DFT results

Cu$_{2}$Au$_{4}$O$_{3}$ (space group C2) was studied in DFT (r2SCAN), where its cell volume per atom equals 13.2 Å³/atom. La$_{2}$Cu$_{3}$AlGe$_{4}$ (space group P$\bar{4}$m2) was studied in DFT (r2SCAN), where its mean atoms-in-molecules (AIM) charge on La equals 1.51 e, its mean atoms-in-molecules (AIM) charge on Cu equals -0.26 e, its mean atoms-in-molecules (AIM) charge on Al equals 1.57 e and its mean atoms-in-molecules (AIM) charge on Ge equals -0.95 e. Within r2SCAN+rVV10, Rb$_{2}$Na$_{2}$SeS (space group P4mm) is found to have a shear modulus of 12.3 GPa, a modulus of elasticity in tension of 31.5 GPa, a Poisson's ratio ν of 0.29, a mass per unit volume of 3.15 g cm⁻³, a modulus of hydrostatic compression of 24.4 GPa and a universal anisotropy factor A$_{U}$ of 0.48. CuOsBr$_{6}$ (space group C2/m) was studied in r2SCAN+rVV10 shifted to the HSE06 gap, where its calculated offset of the absorption onset above the band gap equals 0.04 eV, its photon energy at which the direct absorption coefficient reaches 10 μm⁻¹ equals 1.70 eV and its ideal PCE at 0.5 μm absorber thickness (direct transitions only) equals 28.0 %. the Pd(110)–ML MoSi$_{2}$N$_{4}$ interface was studied in r2SCAN+rVV10 with HSE06 band edges (remark: this method failed a lab check: a barrier's change between two contacts, against spectra), where its n-type Schottky barrier height equals 0.450 eV and its p-type Schottky barrier height equals 1.93 eV. Ti3C2Sn MAX phase (space group P63/mmc) was studied in SCAN+rVV10, where its cell volume per atom equals 13.1 Å³/atom. Sr$_{2}$Zn$_{2}$Bi$_{3}$ (space group Cmcm) was studied in r2SCAN+rVV10, where its D(E$_{F}$) equals 0.17 per eV per atom. Ta2Mn3Al (space group P63/mmc) was studied in DFT (r2SCAN), where its magnitude of C$_{Q}$(Mn) equals 23.2 MHz, its frequency of the uppermost Mn NQR line equals 6.96 MHz, its V$_{zz}$(Al) equals -1.41 ×10²¹ V/m², its Al quadrupolar asymmetry parameter η$_{Q}$ equals 0.10, its magnitude of C$_{Q}$(Al) equals 5.00 MHz and its frequency of the uppermost Al NQR line equals 1.50 MHz. Within HSEsol, ZnBeTe$_{2}$ (space group P$\bar{4}$m2) is found to have a calculated band gap of 2.39 eV. Within r2SCAN with HSE06 band edges, a native Zn interstitial (Zn$_{\mathrm{i}}$) in Ba$_{2}$ZnO$_{3}$ (space group C2/c) (at the defect's most favorable μ limit) (remark: further charges may be stable) is found to have an E$_{f}$(q = 0, E$_{F}$ = E$_{VBM}$) of 3.93 eV. Within MS2, PtMoO4 (space group P2/c) (on the lattice of NiMoO4) is found to have a DOS within ~0.4 eV of E$_{F}$ of 0.220 states/eV per atom. Nb$_{2}$RuB$_{2}$ (space group Immm) was studied in DFT (r2SCAN), where its unscreened free-carrier plasma energy ħω_p equals 4.81 eV, its smallest eigenvalue of the unscreened plasma frequency tensor equals 4.27 eV, its lowest plasmon energy equals 22.80 eV, its solar-weighted absorptance of an optically thick sample equals 39 %, its fraction of daylight transmitted by a 10-nm-thick film equals 20 % and its width of the energy range where the principal components of Re ε differ in sign equals 0.00 eV. a-Ge$_{39}$Se$_{30.5}$Te$_{30.5}$ was studied in a learned potential, where its ρ$_{mass}$ equals 4.826 g cm⁻³, its atomic number density equals 31.822 atoms/nm³ and its ⟨CN⟩ equals 2.824. Within r2SCAN+rVV10 with HSE06 band edges, tetragonal YSi$_{2}$(101)/orthorhombic BaCu$_{2}$Se$_{2}$(001) (remark: this method failed a lab check: a barrier's change between two metals on one substrate) is found to have an n-type Schottky barrier height of 1.06 eV and a p-type Schottky barrier height of 0.63 eV. As vacancy in chalcopyrite MgSnAs2 (space group I-42d) (in the growth that favours it most) was studied in r2SCAN+rVV10 with HSE06 band edges, where its E$_{f}$(q = +3, E$_{F}$ = E$_{VBM}$) equals 1.99 eV, its E$_{f}$(q = +2, E$_{F}$ = E$_{VBM}$) equals 1.78 eV, its E$_{f}$(q = +1, E$_{F}$ = E$_{VBM}$) equals 1.41 eV, its E$_{f}$(q = 0, E$_{F}$ = E$_{VBM}$) equals 1.91 eV, its E$_{f}$(q = -1, E$_{F}$ = E$_{VBM}$) equals 2.68 eV and its E$_{f}$(q = -2, E$_{F}$ = E$_{VBM}$) equals 4.65 eV. Within DFT (r2SCAN), LiEuGaF$_{6}$ (space group P$\bar{3}$1c) is found to have a formation energy per atom of -3.39 eV/atom.